First-principles data

Formula; Symmetry; Method; Remark; Result
BInPSb; P3m1; DFT-PBEsol; -; "cell volume V 85.87 Å³; number of formula units Z 1; volume per atom 21.47 Å³"
CdI2-type Cl₂Ti; P-3m1; HSE06+D3; it relaxed far from the starting structure; "cell volume V 64.59 Å³; number of formula units Z 1"